According to DFT-LDA, Al4SnSb [P4/mmm] has a volume of the unit cell of 133.0 Å³ and a number of formula units Z of 1. At the HSE03 level, Mg3CdSeTe3 [Amm2, #38] shows a volume of the unit cell of 517.3 Å³, a number of formula units Z of 2 and a volume per atom of 32.33 Å³. At the DFT (PBEsol) level, SiC (silicon carbide) [P-6m2, #187] shows a volume of the unit cell (2 atoms) of 17.90 Å³ and a volume per atom of 8.949 Å³. At the r2SCAN+rVV10 level, KN3 (potassium azide) [P4/mmm, #123] shows a volume of the unit cell of 66.72 Å³ and a number of formula units Z of 1. At the r2SCAN+D3(BJ)-ATM level, MoTiGe2 [Imm2, #44] shows a volume of the unit cell of 121.3 Å³ and a number of formula units Z of 2. At the DFT (r2SCAN) level, Ni3Ca5 [I4/mcm, #140] shows a volume of the unit cell of 788.5 Å³ and a number of formula units Z of 4. At the DFT (PBEsol) level, RbCsS [R-3m, #166] shows a volume of the unit cell (hexagonal axes, Z = 6) of 727.1 Å³. According to r2SCAN+SOC, GaAl3N2PAs [Cm, #8] has a volume of the unit cell of 246.4 Å³, a number of formula units Z of 2 and a volume per atom of 15.40 Å³. At the DFT (r2SCAN) level, AlPd2La2 [C2/c, #15] shows a volume of the unit cell (20 atoms) of 464.8 Å³ and a volume per atom of 23.24 Å³. At the DFT (r2SCAN) level, Y4ScZn5 [P4/mmm] shows a volume of the unit cell (10 atoms) of 217.9 Å³. According to r2SCAN+rVV10, TlGeCl3 [Pc, #7] has a volume of the unit cell (20 atoms) of 567.6 Å³. At the PET-OMat-S (machine-learned potential) level, ZrNi3Cs2F12 [R-3m, #166] shows a volume of the unit cell (hexagonal axes) of 922.9 Å³ and a number of atoms in the cell of 54. According to PET-OMat-S (machine-learned potential), AgLiB2Si2 [P-3m1, #164] has a volume of the unit cell of 82.09 Å³, a number of atoms in the cell of 6 and a volume per atom of 13.68 Å³. According to PET-MAD-S 1.6 (machine-learned potential), MgBaTe2 [R-3m, #166] has a volume of the unit cell (hexagonal axes) of 407.2 Å³, a number of atoms in the cell of 12 and a volume per atom of 33.93 Å³. According to DFT (r2SCAN), Ni3Y3Pr4 [P63mc, #186] has a volume of the unit cell of 525.2 Å³ and a number of formula units Z of 2. At the DFT (PBEsol) level, Mo3ZrC4 [I4/mmm, #139] shows a volume of the unit cell of 171.0 Å³ and a number of atoms in the cell of 16.